{"formula": "1L-MoSi2N4/1L-BiTeCl", "xc": "r2SCAN+rVV10", "remark": "unreliable, as it has next to no gap", "interface binding energy [meV/Å^2]": 13.58, "van der Waals gap [Å]": 3.227}
{"formula": "1L-ScOBr/1L-GeSe", "xc": "r2SCAN+rVV10", "interface binding energy [meV/Å^2]": 12.6, "van der Waals gap [Å]": 3.44, "interfacial dipole [eV]": -0.0950}
{"formula": "1L-WTeSe/1L-MoS2", "xc": "r2SCAN+rVV10", "interface binding energy [meV/Å^2]": 17.72, "van der Waals gap [Å]": 3.449, "interfacial dipole [eV]": -0.041}
{"formula": "1L-In2Se3-tet/1L-MgPSe3", "xc": "r2SCAN+rVV10", "interface binding energy [meV/Å^2]": 11.8, "van der Waals gap [Å]": 3.61, "interfacial dipole [eV]": 0.0291}
{"formula": "1L-PdSe2/1L-WSSe", "xc": "r2SCAN+rVV10", "interface binding energy [meV/Å^2]": 16.0, "van der Waals gap [Å]": 3.39, "interfacial dipole [eV]": 0.0664}
{"formula": "1L-HfSe2/1L-HfSeS", "xc": "r2SCAN+rVV10", "interface binding energy [meV/Å^2]": 13.64, "van der Waals gap [Å]": 3.383, "interfacial dipole [eV]": 0.006}
{"formula": "1L-PdS2/1L-MgAl2Se4", "xc": "r2SCAN+rVV10", "interface binding energy [meV/Å^2]": 13.2, "van der Waals gap [Å]": 3.40, "interfacial dipole [eV]": 0.0791}
{"formula": "1L-Mg(OH)2/1L-BiITe", "xc": "r2SCAN+rVV10", "interface binding energy [meV/Å^2]": 11.7, "van der Waals gap [Å]": 2.62, "interfacial dipole [eV]": -0.158}
{"formula": "LaOBr on MoTe2", "xc": "r2SCAN+rVV10", "interface binding energy [meV/Å^2]": 12.6, "van der Waals gap [Å]": 3.71, "interfacial dipole [eV]": -0.0788}